First-principles data

Task: estimate the r2SCAN result for Sc2AlGe2 (Immm, #71).
Answer: scandium 3d density of states at the Fermi energy per eV per scandium atom 0.79, aluminum 3p density of states at the Fermi energy per eV per aluminum atom 0.17, germanium 4s density of states at the Fermi energy per eV per germanium atom 0.024 and germanium 4p density of states at the Fermi energy per eV per germanium atom 0.18

Q: What does r2SCAN give for TaNiIrGa (I-4m2, #119)?
A: The C11 is 291 GPa, the C12 is 186 GPa, the C13 is 211 GPa, the C33 is 336 GPa, the C44 is 110 GPa and the C66 is 84.9 GPa.